With r2SCAN0, we obtain for AgAlO2 in No. 194 a calculated minimum direct energy gap of 5.190 eV.
Calculations on the (110) surface of CuInTe2 in I-42d (4.4 Å film) with DFT (LDA) yield a surface energy σ of 0.46 J/m^2.
Calculations on Rb2Pd(CN)4 in No. 2 with DFT-HSE06 yield a calculated minimum vertical gap between the valence and conduction bands of 5.67 eV, a density of 2.23 g/cm³ and an energy relative to the most stable decomposition products of 46 meV atom⁻¹.
With DFT-r2SCAN, we obtain for TiAl3-type TaPd3 a density of 13.68 g/cm³, an energy relative to the most stable decomposition products of -53 meV atom⁻¹, a cohesive energy per atom of 5.55 eV per atom and a density of states at the Fermi energy of 0.33 per eV per atom.
Calculations on Sc(NH2)3 in No. 2 with r2SCAN+D3 yield a calculated band gap of 3.29 eV.
Calculations on the (100) MoGeSi surface in No. 107 (8.2 Å film) with DFT-PBE yield a mean nearest-neighbour (NN) spacing of 2.598 Å, a film thickness (nucleus to nucleus) of 6.681 Å and a minimum distance between any two atoms of 2.531 Å.
With DFT-r2SCAN, we obtain for Na2ZnSe2 in No. 122 a hot-electron polar optical phonon emission time of 9.7 fs, a hot-electron cooling rate via polar phonon emission of 1.483 eV/ps, a hot-carrier effective mass for electrons of 0.222 m₀ and a Pekar factor 1/ε_∞ − 1/ε_0 for hot-carrier cooling of 0.1320.
With r2SCAN, for the best-conducting or the mean polarisation, we obtain for Ag2I3Br4 in No. 166 (wavelength: 288, thickness: 10) a lowest plasmon energy (best-conducting or mean polarization) of 1.14 eV.
Calculations on ZrCO4 in No. 141 with DFT-PBEsol yield a formation energy per atom of -2.40 eV per atom.
Calculations on pyroxene-type BiGaO3 with DFT-r2SCAN yield a density of 7.80 g/cm³, an energy relative to the most stable decomposition products of 16 meV atom⁻¹ and a cohesive energy per atom of 4.41 eV per atom.
With r2SCAN+rVV10, we obtain for RbK2Se3 in No. 38 a mean atomic volume of 35.3 Å³ per atom.
With DFT (LDA), we obtain for Cu2MgO4 in C2/c a density of 4.77 g/cm³.
Calculations on SnB2O3F2 in No. 157 with r2SCAN+rVV10 yield a frequency of the softest optical mode at the Brillouin-zone center of 127 cm-1, a highest phonon frequency at Γ with the non-analytical term correction of 1187 cm-1 and a smallest eigenvalue of the total (electronic + ionic) static dielectric tensor of 8.87.
With GW (G0W0 from PBEsol), we obtain for B2NP in No. 115 a calculated minimum direct energy gap of 1.327 eV.
As measured, GaP (F-43m) has an electron mass of 0.25 m_e (n-type, cyclotron mass, B along [100], pulsed-field cyclotron resonance). Calculations on GaP (+0.5% biaxial strain in the (001) plane) with DFT-PBE yield a conduction-band effective mass of 0.34 m₀.
With DFT-PBE, we obtain for the (211) CaAu surface in No. 221 a surface energy σ of 0.67 J/m^2.
In experiments on Cd3P2 (tetragonal Zn3P2 type, P42/nmc), the density is 5.6 g/cm³ (X-ray). With r2SCAN+rVV10, we obtain for Cd3P2 in No. 137 a density of 5.67 g/cm³, a cohesive energy per atom of 2.31 eV per atom and a density of states at the Fermi energy of 0.00 per eV per atom.
Calculations on Mn2RhGe2 in No. 51 with DFT-r2SCAN yield a formation energy per atom of -0.30 eV per atom.
With CHGNet 0.3.0 (machine-learned potential), we obtain for NaAgTiWO6 in R3 a C44 of 25.89 GPa, a maximum zone-centre phonon frequency ω_max of the modelled cell of 915.1 cm-1, an enthalpy of mixing ΔH_mix from the R3 end members Na2TiWO6 and Ag2TiWO6 of -1.821 meV atom⁻¹, a Poisson's ratio from the Hill-averaged bulk and shear moduli of 0.341, a polycrystalline P-wave velocity of 4.797 km s⁻¹ and an aggregate shear-wave velocity V_S of 2.358 km s⁻¹.
Calculations on CsBaBr3 in No. 62 with r2SCAN+rVV10 yield a mean atomic volume of 44.0 Å³ per atom.
Calculations on Ni2Zn2Ga in I4/mmm with DFT-r2SCAN yield a formation energy per atom of -0.27 eV per atom.
Experimentally, unstrained Se (hexagonal, P3121) has a band gap of 1.74 eV (300 K, direct). Calculations on Se in No. 152 (-2% biaxial strain in the (0001) plane) with GLLB-SC yield a calculated band gap of 0.63 eV.
With DFT-PBEsol, we obtain for cubic V3Si a lowest optical-branch frequency at the BZ center (negative for an imaginary mode) of 95.71 cm-1.
Calculations on InBAs2 in No. 122 with PBEsol, harmonic yield a minimum PBEsol ω_opt at Γ (< 0 if imaginary) of 74 cm-1, a PBEsol wavenumber of the highest mode at q = 0 with no LO-TO correction of 578 cm-1, a PBEsol-calculated frequency of the lowest-lying cell-doubling phonon (negative for an unstable mode) of 60 cm-1, a most negative imaginary-mode wavenumber calculated with the PBEsol functional (0 if none) of 0 cm-1, a highest PBEsol phonon frequency of 584 cm-1 and an average phonon frequency (PBEsol) of 260 cm-1.